Task: estimate the r²SCAN and r²SCAN+rVV10 result for C₁₀H₁₂O₁₄Y₂ (P1̄).
Answer: static k value 5

Q: What does r²SCAN+rVV10 give for K₂AgRhCl₆ (P3̄m1)?
A: The me* (∥ ab) is 1.0 m0 and the me*[001] is 6.3 m0.

Task: estimate the DFT (r2SCAN) result for EuCoOS (P6₃mc).
Answer: magnetisation μ0M 0.68 T and spin polarization at EF 100 %

Task: estimate the r²SCAN+rVV10 shifted to the HSE06 gap result for C14H8AuFeN7 (C2/m).
Answer: long-wavelength limit of the optical refractive index n∞ 2.00, high-frequency dielectric constant 4.02, n(589 nm) 2.14, long-wavelength birefringence 0.244, optical anisotropy Δn (589 nm) 0.302 and Abbe number (νd) 7.7

Task: estimate the r²SCAN+rVV10 with HSE06 band edges result for tetragonal La₂O₂Te(103) with a hexagonal Ni₃N(0001) overlayer (remark: this method failed a lab check: a barrier's change between two metals on one substrate).
Answer: electron Schottky barrier 1.31 eV and hole Schottky barrier 1.31 eV

Q: What does HSEsol+SOC give for MgZrCuRh (P4̄2m)?
A: The volume per atom is 16 A^3/atom.

Task: estimate the DFT-PBEsol result for CaNiLiGa (R3m) (on the lattice of SrNiLiGa).
Answer: calculated electronic band gap 0.0 eV

Q: What does DFT (r2SCAN) give for BaPd₅Sb₃ (Cmcm)?
A: The DOS(EF) is 0.41 per eV per atom.

Q: What does DFT (r2SCAN) give for LaNi₂Sn₂ (P2₁/m)?
A: The density of states at the Fermi level with spin-orbit coupling is 0.62 per eV per atom.

Q: What does DFT (r2SCAN) give for Sc5Zn4Al (P4/mmm) (remark: metallic, and in good metals electrons carry most of the heat)?
A: The K/μ is 1.65, the vl is 5.71 km s⁻¹, the transverse sound velocity is 3.30 km s⁻¹, the mean sound velocity vm is 3.67 km s⁻¹, the characteristic Debye temperature Θ is 412 K and the minimum lattice contribution to the thermal conductivity is 0.97 W/mK.

Task: estimate the DFT-PBEsol result for Ru₂Co₂Cu (I4mm).
Answer: elastic constant C13 198.0 GPa, elastic constant C33 345.4 GPa, elastic constant C44 171.9 GPa, maximum local spin moment 0.545 μB, Poisson's ratio νH in the Hill approximation 0.276 and longitudinal wave velocity of the polycrystalline aggregate 6.277 km s⁻¹

Q: What does HSE06 + SOC give for a Zn₀.₁₂₅Cd₀.₁₂₅Mg₀.₇₅S₀.₇₅Se₀.₂₅/MgS₀.₈₁₂₅Se₀.₁₂₅Te₀.₀₆₂₅ heterostructure (substrate: GaAs(110))?
A: The electron barrier from the first layer into the second layer is 0.297 eV, the hole barrier from the first layer into the second layer is -0.226 eV, the calculated band gap Eg of the first layer is 3.536 eV and the calculated band gap Eg of the second layer is 3.607 eV.

Task: estimate the DFT (r2SCAN) result for Sc₆MgIn₅ (Immm).
Answer: interband part of Im ε(ω) at a photon energy of 3 eV 12 and interband part of Im ε(ω) at a photon energy of 5 eV 11

Q: What does r²SCAN+rVV10 give for Rb3DyY2Se6 (C2/m)?
A: The energy separation between the two highest valence bands is 0.00 eV.

Task: estimate the DFT (r2SCAN) result for La₂Pd₃Zn₄Ga (P4̄m2).
Answer: K0 92 GPa

Task: estimate the r²SCAN + SOC result for p-type transport in geikielite (magnesium metatitanate) (R3̄).
Answer: maximum power factor divided by relaxation time at 300 K 33 ×10¹⁰ W/(m K² s), maximum power factor divided by relaxation time at 600 K 39 ×10¹⁰ W/(m K² s) and maximum power factor divided by relaxation time at 900 K 39 ×10¹⁰ W/(m K² s)